Calculated properties

r2SCAN meta-GGA run on AgPd6Pt [P4/mmm, #123], Ni substitutional on Pt (Ni_Pt), 1/4 substitution finished: electronic density of states near the Fermi level (within about 0.4 eV) = 1.141 states/eV per atom, electron spin polarization in an energy window around EF = -32.42 %, highest spin magnetic moment among all atomic sites = 1.219 μ_B
BEEF-vdW run on AlAuHf [P63/mmc, #194], neutral Al-site vacancy (V_Al), supercell of 36 atoms finished: electronic density of states near the Fermi level (within about 0.4 eV) = 0.620 states/eV per atom